[HSE] orthorhombic Ba2 Cd1 Sb2 (Cmc21), (100)-oriented surface, d_slab = 9.7 Å: CBM depth below vacuum = 2.71 eV
[r²SCAN] Li4Sr3Si2N6 (C2/m), (001) surface, ending in half a plane of Sr over 2 Li, from the bulk band edges: CBM depth below vacuum = -0.47 eV
[HSE] Ba2Sb2O2Se3 (C2/m), (31-1) surface, ending in O over Se, from the bulk band edges: CBM depth below vacuum = 2.68 eV
[HSE] RbYS2 (R-3m), (10-14) surface, ending in S over RbY, from the bulk band edges: CBM depth below vacuum = 2.00 eV
[r²SCAN] triclinic Cu1 F6 Sn1 (P-1), (010)-oriented surface, top layer F, then 2 F, from the bulk band edges: CBM depth below vacuum = 7.27 eV
[HSE] Cs2CuAuI6 (I4/mmm), (100) surface, 12.1 Å film: CBM depth below vacuum = 4.84 eV
[r²SCAN] PbPtF6 (R-3m), (11-20) surface, ending in 2 F over PbPtF2, from the bulk band edges: CBM depth below vacuum = 6.04 eV
[HSE] orthorhombic As1 Be1 Ge1 P1 (I212121), (011)-oriented surface, top layer a half layer of As, then Ge, from the bulk band edges: CBM depth below vacuum = 3.74 eV
[HSE] rhombohedral Co1 Ir1 O6 Sr3 (R-3c), (10-11)-oriented surface, top layer O, then SrCo, from the bulk band edges: CBM depth below vacuum = 2.46 eV
[HSE] tetragonal In2 S1 Se2 (I41md), (101)-oriented surface, top layer a half layer of In, then S, from the bulk band edges: CBM depth below vacuum = 4.33 eV
[r²SCAN] γ-Si3N4 (Fd-3m), (111) surface, ending in half a plane of Si over Si and 4 N, from the bulk band edges: CBM depth below vacuum = 2.05 eV [expt.: Si3N4 (amorphous): surface electron affinity 2 eV]
[HSEsol+SOC] α-RhBi2, (010)-oriented surface, d_slab = 6.8 Å (remark: doubtful: this k-mesh is coarse for a metal): CBM depth below vacuum = 4.09 eV
[r2SCAN+rVV10] As2Te2S (R-3m), (10-14) surface, ending in As over Te, from the bulk band edges: CBM depth below vacuum = 4.31 eV
[HSE] monoclinic Bi1 K1 P2 S6 (P21), (10-1)-oriented surface, top layer S, then 2 S, from the bulk band edges: CBM depth below vacuum = 3.46 eV
[r2SCAN+rVV10] monoclinic Bi1 S2 (P21), (101)-oriented surface, top layer S, then Bi, from the bulk band edges: CBM depth below vacuum = 4.28 eV
[HSE] trigonal Bi2 Ca1 Mg2 (P-3m1), (0001)-oriented surface, top layer a half layer of Ca, then Bi, from the bulk band edges: CBM depth below vacuum = 1.35 eV
[HSE] cubic Cl6 Rb2 Sn1 (Fm-3m), (331)-oriented surface, top layer 2 Cl (out of RbCl3), then RbCl (out of RbCl3) and Sn, from the bulk band edges: CBM depth below vacuum = 4.39 eV
[HSE] wurtzite-derived ZnTiN2, (010)-oriented surface, top layer ZnTiN2, then ZnTiN2, pattern: 2 of 2 that end so, from the bulk band edges: CBM depth below vacuum = 1.72 eV
[HSE] orthorhombic B1 Cs1 Fe1 O11 P3 (Pnma), (001)-oriented surface, top layer 2 O, then O, from the bulk band edges: CBM depth below vacuum = 4.87 eV
[HSE] orthorhombic Bi1 P1 S4 (Ibca), (112)-oriented surface, top layer 2 S, then a half layer of S and 2 S, from the bulk band edges: CBM depth below vacuum = 4.60 eV
[HSE] C4H7N8NaO3 (P-1), (001) surface, ending in O over NaH, from the bulk band edges: CBM depth below vacuum = 2.66 eV
[rMS-RPBEl] ScSiSe3 (R-3), sheet, 4 layers: CBM depth below vacuum = 4.64 eV
[HSE] tetragonal Bi1 Cl6 Tl3 (P42/m), (001)-oriented surface, top layer 2 Cl, then Tl3BiCl2, from the bulk band edges: CBM depth below vacuum = 3.78 eV
[r2SCAN+U] trigonal Fe1 O6 Pt1 Sb1 (P-31c), (10-10)-oriented surface, top layer a half layer of Fe2O4, then PtSbO4, from the bulk band edges: CBM depth below vacuum = 4.93 eV
[r²SCAN] chalcopyrite ZnSiAs2 (I-42d), (001)-oriented surface, top layer a half layer of As, then ZnSi, from the bulk band edges: CBM depth below vacuum = 3.97 eV
[r2SCAN+U] monoclinic Ca2 Hf1 Mn1 O6 (P21/c), (010)-oriented surface, top layer O, then O and Ca, from the bulk band edges: CBM depth below vacuum = 4.29 eV
[HSE] kiddcreekite (Cu6SnWS8), (110)-oriented surface, top layer a half layer of Cu4S4, then Cu2SnWS4, from the bulk band edges: CBM depth below vacuum = 4.05 eV
[HSE] SrRuTaO6 (P312), (0001) surface, ending in half a plane of Sr over 3 O, from the bulk band edges: CBM depth below vacuum = 2.29 eV
[r2SCAN+rVV10] Zn2Sn2SbAs3 (C2), (001) surface, ending in half a plane of Sb over Zn, from the bulk band edges: CBM depth below vacuum = 4.38 eV
[HSE] rhombohedral ordered Ga0.25Al1.75O3 (R-3), (01-12)-oriented surface, top layer a half layer of O, then 4 O and 4 Al, from the bulk band edges: CBM depth below vacuum = 2.28 eV
[HSE] orthorhombic Cu2 Ge1 Mn1 S4 (Pmn21), (120)-oriented surface, top layer CuS, then MnS and S, from the bulk band edges: CBM depth below vacuum = 3.65 eV
[HSE] B1 Cs1 H4, (001)-oriented slab, about 14 Å thick, orientation given in the ordered crystal's axes, with chlorine in place of the outermost hydrogen: CBM depth below vacuum = 2.68 eV